## CaRhZn4 (F-43m)
r²SCAN results
real part of the dielectric constant at a wavelength of 633 nm: 14
imaginary permittivity ε″ at 633 nm: 32

## TlCrH2Cl8 (P-1)
r2SCAN+U+rVV10 results
size of the spin moment per chromium atom with spin-orbit interaction included: 2.72 μB

## CuRh2O6 (Pmn21)
r²SCAN results
hull distance: 62 meV per atom
crystal binding energy relative to isolated atoms: 4.29 eV atom⁻¹
ρ_calc: 6.65 g cm⁻³

## NH4Al(BH4)4 (Fddd)
HSE06 results
optical permittivity ε_opt: 2.39
real part of the refractive index: 1.55
optical birefringence: 0.067
below-gap reflectance: 0.046
clamped-ion polarisability: 16.4 Å³ per formula unit

## MgB12 (Fm-3m)
r²SCAN results
electron effective mass mn* (density of states): 1.2 m_0
effective DOS Nc (T = 300 K): 3.1e+19 cm⁻³
CB1–CB2 separation: 0.00 eV
mh: 0.39 m_0
mdh*: 0.61 m_0
300 K effective density of valence-band states NV: 1.2e+19 cm⁻³

## CsNaBa2Cl6 (R3)
r2SCAN+rVV10 results
hull distance: 119 meV per atom
crystal binding energy relative to isolated atoms: 4.02 eV atom⁻¹
ρ_calc: 2.99 g cm⁻³

## SnSb4Te7 (P-3m1)
r2SCAN+rVV10 results
vibrational free energy at 50 K: 14 meV per atom
vibrational free energy at 100 K: 6 meV per atom
vibrational free energy at 200 K: -27 meV per atom
vibrational free energy at 298 K: -72 meV per atom
vibrational free energy at 600 K: -254 meV per atom
vibrational free energy at 1000 K: -555 meV per atom

## CsKPdSi2 (P-6m2)
PBEsol results
wavenumber of the lowest-lying optical phonon at the Brillouin zone centre (negative if imaginary): 25.22 cm^-1

## MnPd6In5 (Cmmm)
r²SCAN results
cell volume per atom: 17.1 Å³/atom

## ZnSe (P3m1)
HSE06 results
calculated VBM–CBM gap: 2.36 eV
experimental value: ZnSe (F-43m): band gap 2.7 eV (bulk)

## RaAgO2 (P4/mmm)
r²SCAN results
real part of the dielectric constant at a wavelength of 633 nm: 0.31
imaginary permittivity ε″ at 633 nm: 1.1

## hcp Dy (P63/mmc)
revPBE+D3 results
C33: 89.8 GPa
C44: 25.6 GPa
C66: 26.8 GPa
experimental value: C33 78.6 GPa (hexagonal, single crystal, 298 K), C44 24.3 GPa (single crystal), C66 26.4 GPa (hexagonal, single crystal, 4.2 K)